monoclinic Bi2OF4 (C2/c) | DFT-r2SCAN | electron band mass 1.20 mₑ
spinel MnRh2O4 | r²SCAN+U | electron band mass 0.68 mₑ
monoclinic Na2RuCl6 (P21/c) | DFT-r2SCAN | electron band mass 32.00 mₑ
hexagonal CaGaAsO (P63mc) | r²SCAN+D3(BJ)-ATM | electron band mass 0.29 mₑ
triclinic C20H22N4O6 (P-1) | r²SCAN+rVV10 | electron band mass 8.70 mₑ
tetragonal strontium hafnate (SrHfO3) (P4mm) | DFT-r2SCAN | electron band mass 0.59 mₑ
monoclinic C2H10Cl2N2O (P21/c) | r²SCAN+rVV10 | electron band mass 1.50 mₑ
RbKNaSb (P-6m2) | TASK | electron band mass 0.27 mₑ